Calculated properties

formula; space group; case; method; remark; result; expt.
La3Sn7; Cmmm; (100) facet, thickness t = 9.1 Å; r2SCAN; doubtful; electronic DOS in a window of about ±0.2 eV centered on the Fermi energy 0.499 states/eV per atom; -
rocksalt NbC; Fm-3m; under an applied pressure of 6 GPa; PBEsol; -; "electronic DOS in a window of about ±0.2 eV centered on the Fermi energy 0.354 states/eV per atom; mean Fermi speed 8.312 10⁵ m/s; Drude plasma energy ħω_p averaged over directions 7.687 eV; ρ × λ (directional average) 6.981 10⁻¹⁶ Ω m²"; -
α-Ta; -; -; PBE; -; "electronic DOS in a window of about ±0.2 eV centered on the Fermi energy 1.349 states/eV per atom; mean Fermi speed 5.874 10⁵ m/s"; -
Fe3Co5; Pmm2; +1.6% biaxial strain parallel to (010); PBEsol; doubtful; "electronic DOS in a window of about ±0.2 eV centered on the Fermi energy 1.639 states/eV per atom; spin polarization P close to the Fermi level 16.80 %; highest spin moment of any atom 1.824 μ_B; strain energy 6.618 meV atom⁻¹; mean biaxial stress (tension positive) 6.501 GPa"; -
Ag2GeO3; Pmmn; (100) surface, 7.6 Å film; PBE; doubtful; electronic DOS in a window of about ±0.2 eV centered on the Fermi energy 0.139 states/eV per atom; -
AlB2-type ZrB2; P6/mmm; -; r2SCAN; -; "electronic DOS in a window of about ±0.2 eV centered on the Fermi energy 0.100 states/eV per atom; Drude plasma energy ħω_p averaged over directions 4.513 eV; free-carrier plasma energy in the ab plane 4.568 eV; ħω_p,c 4.401 eV; ρ × λ (directional average) 23.13 10⁻¹⁶ Ω m²; basal-plane ρλ 22.52 10⁻¹⁶ Ω m²"; -
D022 TiAl3; -; -; PBEsol; -; "electronic DOS in a window of about ±0.2 eV centered on the Fermi energy 0.437 states/eV per atom; mean Fermi speed 4.590 10⁵ m/s; modulus of rigidity (Hill average) 92.14 GPa; VRH-averaged elastic modulus E 216.7 GPa; elastic modulus C11 201.6 GPa; elastic modulus C12 89.09 GPa"; shear modulus = 93 GPa (tI8, polycrystal, average of single-crystal constants), Young's modulus = 215 GPa, C11 = 217.7 GPa (tetragonal, single crystal), C12 = 57.7 GPa (tetragonal, single crystal)
CaCu2Si2; I4/mmm; -; PBE+SOC; -; electronic DOS in a window of about ±0.2 eV centered on the Fermi energy 0.305 states/eV per atom; -
L11 PtCu; R-3m; under an applied pressure of 5 GPa; PBEsol; doubtful; "electronic DOS in a window of about ±0.2 eV centered on the Fermi energy 0.414 states/eV per atom; ħω_p,c 5.075 eV"; -
TiMoN2; P63/mmc; -; r2SCAN+SOC; -; electronic DOS in a window of about ±0.2 eV centered on the Fermi energy 0.593 states/eV per atom; -
A15 Zr3Sn; Pm-3n; -; PBE; -; electronic DOS in a window of about ±0.2 eV centered on the Fermi energy 1.433 states/eV per atom; -
white tin (Sn); -; -; PBE; -; "electronic DOS in a window of about ±0.2 eV centered on the Fermi energy 0.455 states/eV per atom; mean Fermi speed 13.17 10⁵ m/s"; -
ZrTiSi; R3m; -; LDA (VWN); -; "electronic DOS in a window of about ±0.2 eV centered on the Fermi energy 0.495 states/eV per atom; mean Fermi speed 2.349 10⁵ m/s"; -
Ru2Pt; P-3m1; -; PBE; -; "electronic DOS in a window of about ±0.2 eV centered on the Fermi energy 1.092 states/eV per atom; mean Fermi speed 4.957 10⁵ m/s"; -
LuAuGe; P63mc; on the lattice of LaAuGe; PBEsol; -; "electronic DOS in a window of about ±0.2 eV centered on the Fermi energy 0.296 states/eV per atom; Drude plasma energy ħω_p averaged over directions 2.280 eV; free-carrier plasma energy in the ab plane 2.311 eV; ħω_p,c 2.216 eV; ρ × λ (directional average) 37.10 10⁻¹⁶ Ω m²; basal-plane ρλ 39.17 10⁻¹⁶ Ω m²"; -
A15 V3Si; -; under an applied pressure of 3 GPa; r2SCAN; -; electronic DOS in a window of about ±0.2 eV centered on the Fermi energy 1.406 states/eV per atom; -
MnCoPt3Ni3; P-4m2; -; r2SCAN; -; "electronic DOS in a window of about ±0.2 eV centered on the Fermi energy 0.609 states/eV per atom; spin polarization P close to the Fermi level -53.40 %; highest spin moment of any atom 3.962 μ_B"; -
Nb3In; Pm-3n; -; r2SCAN; -; electronic DOS in a window of about ±0.2 eV centered on the Fermi energy 1.478 states/eV per atom; -
CsCl-type CoAl; -; -; PBEsol; -; "electronic DOS in a window of about ±0.2 eV centered on the Fermi energy 0.420 states/eV per atom; mean Fermi speed 3.210 10⁵ m/s; Drude plasma energy ħω_p averaged over directions 4.021 eV; ρ × λ (directional average) 17.12 10⁻¹⁶ Ω m²"; -
B2 AuZn; -; -0.8% biaxial strain parallel to (001); PBE+SOC; -; "electronic DOS in a window of about ±0.2 eV centered on the Fermi energy 0.231 states/eV per atom; mean Fermi speed 14.60 10⁵ m/s"; -
WMoTe4; Pm; two-dimensional (2D) nanosheet, number of layers: 2; PBE; -; electronic DOS in a window of about ±0.2 eV centered on the Fermi energy 0.226 states/eV per atom; -
rock-salt SiC; Fm-3m; -; TPSS; -; electronic DOS in a window of about ±0.2 eV centered on the Fermi energy 0.116 states/eV per atom; -
SiSn; Pm; -; BLYP; doubtful; electronic DOS in a window of about ±0.2 eV centered on the Fermi energy 0.047 states/eV per atom; -
rocksalt HfC; Fm-3m; sheared by +3% between the [001] and [110] axes; r2SCAN; -; "electronic DOS in a window of about ±0.2 eV centered on the Fermi energy 0.125 states/eV per atom; Drude plasma energy ħω_p averaged over directions 3.685 eV; ρ × λ (directional average) 27.73 10⁻¹⁶ Ω m²; strain energy 6.560 meV atom⁻¹; tangential stress 5.592 GPa"; -